DFT results

Calculations on Ba2Zr3Nb4O18 (P21/c) with r2SCAN yield a cell volume V of 745.2 Å³ and a number of atoms in the cell of 54.

With MACE-MPA-0 (machine-learned potential), we obtain for Al₈P₇As (R3m, rhombohedral) a unit cell volume (hexagonal axes) of 1007 Å³, a number of formula units Z of 3 and a volume per atom of 20.98 Å³.

With r2SCAN, we obtain for TaRh₃Ge₃ (P1, triclinic) a unit cell volume (Z = 11) of 1251 Å³ and a volume per atom of 16.25 Å³.

Calculations on CaGeC (P4/nmm) with PBEsol yield a cell volume V (Z = 2) of 103.4 Å³.